Calculated properties

formula & space group & case & functional & remark & E_surf [J/m2] & lab value \\
\hline
(11-20) ZnAl10O16 surface & R3m & terminated by a half layer of Al4O8 over ZnAl6O8 & r2SCAN & - & 1.90 & - \\
VAlF5 & Immm & (001) surface, 7.6 Å film & r2SCAN+D3(BJ)-ATM & doubtful: it includes the strain energy of another functional's geometry & 1.11 & - \\
(101) SrSn2Se3 surface & Immm & terminated by a half layer of SrSe over SnSe & r2SCAN+rVV10 & - & 0.48 & - \\
(10-14) Zn3Re4Si5O6N10 surface & R3m & - & PBEsol & may be polar & 2.09 & - \\
(010) ordered Ba1.5Sr0.5Ge surface & Pmc21 & - & r2SCAN & - & 0.44 & - \\
(100) BaVNiP2 surface & I-4m2 & film 7.7 angstroms in thickness & PBEsol & - & 1.33 & - \\
FeAl6 & Cmcm & (100) surface, no spin & r2SCAN & - & 1.30 & - \\
(10-10) CoNi2Zn surface & R-3m & film 5.1 angstroms in thickness & r2SCAN & - & 2.01 & - \\
Pb4Bi3 & P63/m & (14-52) surface & r2SCAN+rVV10 & - & 0.47 & - \\
(103) AgCu2Sc3Se6 surface & P2/m & - & r2SCAN & - & 0.45 & - \\
Cu2ZnSiTeS3 & Cm & (001) surface & r2SCAN & - & 0.42 & - \\
(111) WSi surface & P213 & - & r2SCAN & - & 2.50 & - \\
(100) zinc-blende GaAs surface & F-43m & - & r2SCAN+rVV10 & - & 1.11 & GaAs (F-43m): surface energy 0.76 J/m² ((110) face, fracture surface energy) \\
SnN2 & Pa-3 & (210) surface & r2SCAN & - & 1.80 & - \\
(301) Ta4Fe4Si7 surface & I4/mmm & - & r2SCAN & - & 2.29 & - \\
(10-12) LiRhSn surface & P63/mmc & - & r2SCAN & perhaps lowered by a distortion & 0.94 & - \\
(001) SmZn12 surface & I4/mmm & - & r2SCAN & - & 1.18 & - \\
(110) TiCu8 surface & I4/mmm & film 10.9 angstroms in thickness & PBEsol & - & 1.65 & - \\
(104) Sc4Ni3Ru surface & P4/mmm & treated as non-magnetic & r2SCAN & - & 1.63 & - \\
(201) Pd2Cu5Ga surface & Pbam & - & r2SCAN & - & 1.47 & - \\
(101) ThCr2Si2-type TbIr2Si2 surface & - & terminated by a half layer of Tb over Ir & r2SCAN & - & 2.23 & - \\
Ca2Pd2Bi & P4/mbm & (100) surface, 3.9 Å film & r2SCAN & - & 0.86 & - \\
(010) Sc2FeSi2 surface & C2/m & film 3.9 angstroms in thickness & MACE-MPA-0 (machine-learned potential) & - & 1.78 & - \\
MnMoN & Pmn21 & (110) surface & PBEsol & - & 2.00 & - \\